Formula	Symmetry	Case	Functional	Emission FWHM at room temperature for electron capture in charge state 0 [eV]
α-bismuth oxide	P2<sub>1</sub>/c, #14	N<sub>O</sub> center, Wyckoff 4e, x = 0.28, y = 0.2, z = 0.21	r²SCAN with HSE06 band edges	0.49